At the PBEsol level, Ti4MoC5 [I4/m, tetragonal] shows a volume of 10 Å^3/atom.

At the r²SCAN + spin-orbit coupling level, electrons in rock-salt TbN (remark: The undoped crystal's own electrons and holes change the coefficient by 10 μV/K or more up to 10¹⁹ per cm³ at 600 K and up to 10¹⁹ at 900 K, and the second set's often at heavier doping and lower temperature too. Those values hang on the gap, and on giving electrons and holes the same relaxation time. r2SCAN usually makes a gap too narrow. In the DFT code and without spin-orbit coupling, HSE06 gives these bands a gap of 0.79 eV) shows a S (900 K, doping 1e+18 cm⁻³) of -128 uV/K, a S (900 K, doping 1e+19 cm⁻³) of -193 uV/K and a S (900 K, doping 1e+20 cm⁻³) of -175 uV/K.

According to PET-MAD-S 1.6 (machine-learned potential), arsenopyrite-type RhSb2 has a formation energy of -0.5 eV atom⁻¹.

At the r2SCAN level, Sr2Rh4NiP3 [P-4m2] (+2% biaxial strain in the (100) plane) shows a near-Fermi-level density of states (DOS, window half-width ≈ 0.2 eV) of 0.562 states/eV per atom, a DOS spin polarization near E_F of -1.92 % and a maximum local spin moment of 0.636 μ_B.

At the r2SCAN level, CrNiPd2 [P4/mmm, tetragonal] shows a spontaneous magnetization of 0.15 T and a P(E_F) of -33 %.

According to r²SCAN+rVV10, the (01-15) surface of Cs2HfGe2O6 [R-3m] has a surface energy of 1.1 J m-2.

At the r²SCAN+U level, MnCrVO4 [Imma] shows a number of electrons in occupied 3d states per Mn atom of 5.2, a centroid of the occupied Mn 3d PDOS (E_VBM = 0) of -3.10 eV, a number of electrons in occupied 3d states per Cr atom of 4.1, a centroid of the occupied Cr 3d PDOS (E_VBM = 0) of -3.05 eV, a number of electrons in occupied 3d states per V atom of 3.1 and a centroid of the occupied V 3d PDOS (E_VBM = 0) of -2.43 eV.

According to PET-OMat-S (machine-learned potential), Hf2NbTe6 [P-31m] (remark: doubtful: it includes the strain energy of another functional's geometry) has a ΔH_mix relative to HfTe2 (P-3m1) and NbTe2 (P-3m1) of 26.08 meV/atom.

According to N12, AgCuHgGeSe4 [Ama2] has a near-Fermi-level density of states (DOS, window half-width ≈ 0.4 eV) of 0.417 states/eV per atom.

At the HSE06 level, a neutral Hf-on-Mo antisite in Hf2MoN3 [P-6m2] (48-atom cell, from the pure elements) (remark: doubtful: it includes the strain energy of another functional's geometry) shows a defect formation energy of -4.9 eV.

According to r²SCAN+rVV10, Ta2MoTe6 [C2/m, monoclinic] has a volume of 27 Å^3/atom.

At the GAM level, Co3InN [Pm-3m, cubic] shows a volume of 12 Å^3/atom.

At the r2SCAN level, CaAl [Pbcm] shows an unscreened free-carrier plasma energy ħω_p of 2.54 eV, a minimum unscreened plasma energy over polarizations of 2.02 eV, a lowest plasmon excitation energy of 11.78 eV, a −Re(ε)/Im(ε) at a wavelength of 633 nm of 0.34, a solar absorptance of an opaque sample of 40 % and a daylight transmittance of a 10 nm film of 29 %.

According to r2SCAN, BaAg2Zn [R-3m, rhombohedral] has a calculated band-gap energy of 0.0 eV.

At the r²SCAN+U and HSE06 level, SrMnSeO6 [P312, trigonal] shows an ε_∞ of 3.96, an ε_ionic of 6.62, an index of refraction (n) of 1.99, a birefringence of 0.370, a R (below E_g) of 0.110 and an electronic polarizability volume of 13.4 Å³ per formula unit.

According to PET-OMat-S (machine-learned potential), Ag3BrI2 [Imm2, orthorhombic] has a bulk modulus B_0 of 26 GPa.